DFT results

| crystal | symmetry | system | functional | result |
|---|---|---|---|---|
| trigonal AgCdScI$_6$ | P312 | - | r2SCAN+rVV10 | density 5.54 g/cm3; ΔE vs. competing phases 76 meV per atom; cohesive energy E$_c$ 2.80 eV atom⁻¹ |
| ScTaC2 | R-3m | (11-20) surface, 9.5 Å film | DFT (PBEsol) | workfunction 3.69 eV |